First-principles data

With r²SCAN+SOC, we obtain for Mg3BN3 (P4/mmm) (remark: The undoped crystal's own electrons and holes change the coefficient by 10 μV/K or more up to 10¹⁸ per cm³ at 600 K and up to 10¹⁹ at 900 K, and the second set's often at heavier doping and lower temperature too. Those values, of which some even have their sign reversed, hang on the gap, and on giving electrons and holes the same relaxation time. r2SCAN usually makes a gap too narrow. HSE06 gives these bands a gap of 1.26 eV) an undoped Seebeck coefficient at 600 K in the density-of-states scattering model of -518 uV/K and an undoped Seebeck coefficient at 900 K in the density-of-states scattering model of -340 uV/K.

Calculations on anti-K2NiF4-type Ca4Bi2O with r²SCAN+SOC (remark: The undoped crystal's own electrons and holes change the coefficient by 10 μV/K or more up to 10¹⁸ per cm³ at 900 K, and the second set's often at heavier doping and lower temperature too. Those values hang on the gap, and on giving electrons and holes the same relaxation time. r2SCAN usually makes a gap too narrow. HSE06 gives these bands a gap of 0.87 eV) yield an undoped Seebeck coefficient at room temperature in the density-of-states scattering model of -219 uV/K, an undoped Seebeck coefficient at 600 K in the density-of-states scattering model of -126 uV/K and an undoped Seebeck coefficient at 900 K in the density-of-states scattering model of -71 uV/K.